{"compound": "rhombohedral InRhZr6", "space_group": "R-3", "method": "DFT-r2SCAN", "interband ε_2 at 3 eV": 14, "interband ε_2 at 5 eV": 8.6}
{"compound": "Zn2SiO5", "space_group": "Imm2", "method": "DFT-r2SCAN", "remark": "signs depend on the cell's orientation", "second-order non-linear optical coefficient d31 [pm/V]": -0.51, "second-order non-linear optical coefficient d32 [pm/V]": 0.36, "second-order non-linear optical coefficient d33 [pm/V]": -0.20}